HgAsO3 in P-31m by r²SCAN+rVV10 → volume of the conventional unit cell (Z = 2) 155.5 Å³
monoclinic Ca2 Hf1 O6 Ti1 in Pc, no. 7 by DFT (r2SCAN) → unit cell volume 240.0 Å³, number of atoms in the cell 20, volume per atom 12.00 Å³
orthorhombic Al1 La3 Mg2 Y3 Zn3 in Imm2, no. 44 by hybrid DFT (HSE06) → unit-cell volume (24 atoms) 640.3 Å³
Ca7Ga3N2 in Cmmm by DFT (r2SCAN) → volume of the unit cell (24 atoms) 553.2 Å³, volume per atom 23.05 Å³
trigonal Cd2 F6 Hg1 in P-3m1, no. 164 by r²SCAN+rVV10 → unit-cell volume 119.3 Å³, number of formula units Z 1, volume per atom 13.26 Å³
YNiIn2 in Cmcm by DFT (r2SCAN) → conventional cell volume (16 atoms) 329.4 Å³
tetragonal Mn1 Nd1 O6 Ti2 in P4$_2$/nmc, no. 137 by DFT (r2SCAN) → unit cell volume 448.4 Å³, number of formula units Z 4
Pb5HgTe6 in P-6m2 by DFT-PBE → conventional cell volume 508.6 Å³, number of atoms in the cell 12
rhombohedral nickel monoaluminide (NiAl) in R-3m, no. 166 by EAM (force field) → cell volume (hexagonal axes, 6 atoms) 73.42 Å³
rhombohedral sodium hexachloropalladate(IV) (Na$_2$PdCl$_6$) in R-3, no. 148 by r²SCAN+D3(BJ) → unit cell volume (hexagonal axes, 27 atoms) 618.3 Å³
rhombohedral Co9 Mo1 V2 in R3m, no. 160 by DFT (r2SCAN) → volume of the conventional unit cell (hexagonal axes, 36 atoms) 395.3 Å³
AgGaSiO5 in Pc by DFT (r2SCAN) → unit cell volume (Z = 4) 471.7 Å³
orthorhombic Fe2 Ga7 La3 in Cmmm, no. 65 by DFT-PBE → unit cell volume 509.3 Å³, number of formula units Z 2, volume per atom 21.22 Å³
Cs3VO4 in Imm2 by PET-MAD-S 1.6+D3(BJ) (machine-learned potential) → unit cell volume (Z = 2) 372.7 Å³
Ge3Si in P3m1 by DFT (r2SCAN) → conventional cell volume 176.9 Å³, number of atoms in the cell 8
trigonal Ir2 Pt1 in P-3m1, no. 164 by DFT (r2SCAN) → unit-cell volume (Z = 2) 87.36 Å³
monoclinic C1 Cr1 Fe1 Sc2 Si2 in Cm, no. 8 by DFT (r2SCAN) → volume of the unit cell 198.4 Å³, number of atoms in the cell 14
monoclinic Ag1 As1 Se1 in P2$_1$/m, no. 11 by DFT (r2SCAN) → cell volume (6 atoms) 129.2 Å³
tetragonal Ag1 Ni1 Ti4 in P4/mmm, no. 123 by DFT (r2SCAN) → unit cell volume 94.69 Å³, number of formula units Z 1
trigonal Cd1 Pb1 S2 in P3m1, no. 156 by PET-MAD-S 1.6 (machine-learned potential) → volume of the unit cell (4 atoms) 119.5 Å³
orthorhombic N1 Nb1 Zr2 in Immm, no. 71 by DFT (r2SCAN) → cell volume (Z = 2) 138.2 Å³
orthorhombic Ge1 Sn3 in Pmc2$_1$, no. 26 by DFT (r2SCAN) → unit cell volume 256.0 Å³, number of formula units Z 2
tetragonal Ca1 N2 Zr1 in I-42d, no. 122 by DFT (r2SCAN) → unit cell volume (16 atoms) 266.8 Å³
orthorhombic Ge1 K1 O5 Ta1 in Pna2$_1$, no. 33 by HSEsol → unit cell volume (64 atoms) 975.4 Å³